crystal & space group & method & result \\
\hline
Ta₂VMo₃ & P4/mmm & DFT-r2SCAN & volume of the conventional unit cell 95.35 Å³; number of atoms in the cell 6 \\
HfZr₄C₄ & I4/m & DFT-r2SCAN & volume of the unit cell 260.5 Å³; number of formula units Z 2 \\
ZnMn₂Se₃ & Imm2 & DFT-r2SCAN & conventional cell volume 290.5 Å³; number of atoms in the cell 12 \\
AgBa₂Br₅ & C2/c & PET-OMat-S (machine-learned potential) & unit-cell volume 1100 Å³; number of atoms in the cell 32 \\
BaSrTi2O6 & R3m & DFT (LDA) & cell volume (hexagonal axes) 357.7 Å³; number of atoms in the cell 30 \\
BaRu₂P₂ & I4/mmm & revPBE & unit-cell volume 205.1 Å³; number of atoms in the cell 10; volume per atom 20.51 Å³ \\
zinc-blende CdS & F-43m & PBE+U & cell volume 208.8 Å³; number of atoms in the cell 8 \\
Ag₆GeO₄(SO₄) & I4₁/amd & DFT-r2SCAN & unit-cell volume (64 atoms) 891.5 Å³; volume per atom 13.93 Å³ \\